Calculated properties

With rev-vdW-DF2, we obtain for orthorhombic KCdInSb₂ in Pnma, #62 a unit cell volume (20 atoms) of 683.2 Å³ and a volume per atom of 34.16 Å³. Calculations on HfZrAl6 in I4mm with PET-OMat-S (machine-learned potential) yield a unit cell volume of 276.8 Å³, a number of formula units Z of 2 and a volume per atom of 17.30 Å³. With r²SCAN, we obtain for Nb4ON3 in I4/mmm a volume of the unit cell (16 atoms) of 173.1 Å³. With r2SCAN-L, we obtain for tetragonal Sr₂Pt₂GaGe in P4mm, #99 a conventional cell volume (Z = 1) of 145.2 Å³ and a volume per atom of 24.20 Å³. With PBEsol, we obtain for Li9BiSb2 in Immm a unit cell volume (24 atoms) of 420.0 Å³. Calculations on trigonal TiMo₃N₄ in P-3m1, #164 with MACE-MPA-0 (machine-learned potential) yield a unit cell volume (Z = 1) of 79.55 Å³. With PET-MAD-S 1.6 (machine-learned potential), we obtain for CdSnSb2 in I-42d a cell volume V (Z = 4) of 558.1 Å³ and a volume per atom of 34.88 Å³. With r²SCAN, we obtain for hexagonal Lu₃Mn₃Ga₂Si in P-62m, #189 a unit-cell volume (Z = 1) of 168.8 Å³. With r²SCAN, we obtain for tetragonal indium phosphate in I-4, #82 a unit cell volume (12 atoms) of 207.7 Å³. With GFN1-xTB (tight binding), we obtain for rhombohedral In₂Ga₂AlP₅ in R3m, #160 a conventional cell volume (hexagonal axes) of 705.1 Å³ and a number of formula units Z of 3. Calculations on monoclinic PbZn₃SSe₃ in Cm, #8 with PET-OMat-S (machine-learned potential) yield a cell volume V of 410.8 Å³, a number of atoms in the cell of 16 and a volume per atom of 25.67 Å³. With PBE0, we obtain for tetragonal LiBiTi₂O₆ in P4mm, #99 a cell volume (Z = 1) of 128.1 Å³. Calculations on hexagonal SnSiO₄ in P-6m2, #187 with LDA yield a cell volume V of 262.7 Å³, a number of formula units Z of 2 and a volume per atom of 21.89 Å³. Calculations on trigonal PbMnPAs in P3m1, #156 with PBE yield a volume of the conventional unit cell (Z = 1) of 88.50 Å³. With PET-OMAD-S (machine-learned potential), we obtain for rhombohedral Li₂CaAg₂Bi₂ in R-3m, #166 a unit-cell volume (hexagonal axes, Z = 3) of 470.6 Å³ and a volume per atom of 22.41 Å³. Calculations on tetragonal Mg₄CuGa in I422, #97 with HSE12 yield a unit-cell volume (Z = 2) of 231.6 Å³ and a volume per atom of 19.30 Å³.